DFT results

crystal	symmetry	expt.	method	γ [mJ/(mol K²)]
VSb3Rh12	Im-3m, no. 229	-	PBEsol+DMFT	21.39
titanium (Ti)	Pm-3n, no. 223	Ti (hcp, P63/mmc): Sommerfeld coefficient 3.35 mJ/(mol K²) (specific heat)	PBEsol+DMFT	11.90